formula & space group & method & result \\
\hline
V2S3 & R-3c & PET-MAD-S 1.6 (machine-learned potential) & cell volume (hexagonal axes) 466.4 Å³; number of atoms in the cell 30; volume per atom 15.55 Å³ \\
BaMgRu2Ge2 & P4mm & r2SCAN meta-GGA & cell volume (Z = 1) 132.2 Å³ \\